First-principles data

formula  symmetry  system  theory  result
Sc10B2Cl15  #2  -  r2SCAN  mean Bader charge (Sc) 1.67 e; mean Bader charge (B) -2.46 e; mean Bader charge (Cl) -0.78 e
(100)-oriented CoGeTe surface  #14  spin-unpolarized  r2SCAN+rVV10  surface energy 1.03 J/m²